crystal; symmetry; system; method; remark; result
LaInO3; P63cm; -; DFT-r2SCAN; -; "maximum Pockels coefficient r_max 1.42 pm/V; maximum n³r 12.1 pm/V; max. EO figure of merit n³r/εr (εr parallel to the field) 0.82 pm/V"
Sn2ZrS4Te2; P3m1; -; r2SCAN+rVV10; without LO-TO splitting; ω_max(Γ) 329 cm-1
MnRuO4; I41md; -; r2SCAN+U; -; "shear modulus G 105 GPa; modulus of elasticity in tension 268 GPa; Poisson's ratio 0.28; crystallographic density Dx 6.06 g cm⁻³; K 197 GPa; elastic anisotropy (universal index) 2.0"
CaMnO2; R-3m; -; r2SCAN+U; -; "effective mass of holes in the a–b plane 6.1 m_e; c-axis hole effective mass 7.2 m_e"
FeAl3Si2; I4cm; -; DFT-r2SCAN; -; "spectral reflectance R(λ) at 450 nm 55 %; spectral reflectance R(λ) at 550 nm 54 %; spectral reflectance R(λ) at 633 nm 57 %; spectral reflectance R(λ) at 650 nm 56 %"
LaAlSe2; P21; -; PET-MAD-S 1.6 (machine-learned potential); -; softest optical mode frequency at q = 0 (negative if unstable) 75.41 cm-1
PaFeSi; Cmcm; -; DFT-r2SCAN; -; "free-carrier plasma energy without interband screening 3.47 eV; smallest principal value of unscreened ħω_p 3.06 eV; lowest plasmon energy 17.61 eV; αs (opaque sample) 43 %; daylight transmission at 10 nm thickness 18 %; width of the hyperbolic region 0.00 eV"
PdPt3Se8; R-3m; -; HSE06 + SOC; -; "thermopower S (undoped, T = 300 K) -90 uV/K; thermopower S (undoped, T = 600 K) -71 uV/K; thermopower S (undoped, T = 900 K) -60 uV/K"
Ta4Rh5Sb5; I-4; -; DFT-r2SCAN; -; "main component Vzz of the EFG tensor at Ta 2.78 ×10²¹ V/m²; asymmetry parameter of the electric field gradient at Ta 0.64; modulus of the tantalum nuclear quadrupole coupling e²Qq/h 213 MHz; highest NQR transition frequency for Ta 43.7 MHz"
(001)-oriented Hf2CdBi2 surface; I4/mmm; -; DFT-r2SCAN; -; WF 4.13 eV
NiCu6; C2/m; -; DFT-PBEsol; -; softest optical mode frequency at q = 0 (negative if unstable) 114.3 cm-1
NdSe(100) [Fm-3m]/TmNiSb(110) [F-43m]; -; -; r2SCAN+rVV10; this method failed a lab check: work of separation; separation work 1.54 J/m2
SrGa4(101) [I4/mmm]/MoS2(0001) [R3m]; -; -; r2SCAN+rVV10; -; "d_min (film–substrate) 2.97 Å; interfacial dipole energy -2.27 eV"
(001)-oriented Ti2Pt3 surface; Cmcm; film thickness 9.2 Å; DFT-HSE06; -; WF 4.57 eV
MgSnP2; I-42d; -; DFT-HSE06; -; computed bandgap energy 2.10 eV
SrMgIn2; P4/mmm; -; DFT-r2SCAN; -; "width of the hyperbolic region 0.00 eV; interband ε2 averaged over 800–2500 nm 33"
Co2NbMoS6; P3m1; -; r2SCAN+rVV10; -; "largest site-resolved magnetic moment 1.95 Bohr magnetons; saturation magnetization 0.00 T; Fermi-level spin polarization magnitude 0.00 %; energy of the lowest non-ferromagnetic order relative to the ferromagnetic state -50 meV per magnetic atom"
BiBO3; P21/c; -; HSE06+D3; -; total magnetic moment per atom 0.00 μB per atom
beta-PbO; -; -; r2SCAN+rVV10 and r2SCAN; -; "frequency ω of the strongest infrared-active mode 74 cm-1; integrated molar absorption coefficient of the strongest IR band 805 km/mol; sum of infrared (IR) band intensities 1801 km/mol; wavenumber of the highest-lying longitudinal polar phonon 534 cm-1"
Sr3GaP3; Cmce; -; r2SCAN+rVV10 and r2SCAN; -; "Fröhlich α (electrons) 1.04; electron polaron stabilization energy 34 meV; polaron effective mass m*p (electron) 0.63 m_e; αh 1.21; h⁺ polaron binding energy 40 meV; polaronic hole mass 0.78 m_e"
LiCa4B3N6; Im-3m; -; DFT-r2SCAN; -; "average Bader volume per Li atom 3.0 Å3; average Bader volume per Ca atom 12.5 Å3; average Bader volume per B atom 3.4 Å3; average Bader volume per N atom 19.1 Å3"
Ba2N2Se; C2/c; -; r2SCAN+rVV10; -; "conduction-band density-of-states effective mass 1.2 m_e; conduction band effective density of states Nc at 300 K 3.5e+19 per cm³; energy separation to the next conduction band of the same spin 0.05 eV; effective mass (holes) 3.0 m_e; density of states effective mass of holes 5.2 m_e; effective density of states at the valence band edge at 300 K 3e+20 per cm³"
GeSb4Se7; P-3m1; -; the study of doping limits (r2SCAN+rVV10, against HSE06's band edges); -; EC − EF at the n-type doping limit 0.33 eV
CuSe2(010) [Pnnm]/CaF2(111) [Fm-3m]; -; -; r2SCAN+rVV10; this method failed a lab check: work of separation; separation work 0.24 J/m2